DFT results

compound  space group  method  result
ZnCrP2O7  P1  r²SCAN  cell volume 122.3 Å³; number of atoms in the cell 11
LaCuPb  P63mc  PET-OMat-S (machine-learned potential)  unit-cell volume 153.3 Å³; number of formula units Z 2
Np2N2Se  P-3m1  r²SCAN  unit-cell volume 89.10 Å³; number of atoms in the cell 5; volume per atom 17.82 Å³
rock-salt YSb  Fm-3m  LDA  unit cell volume (Z = 4) 222.5 Å³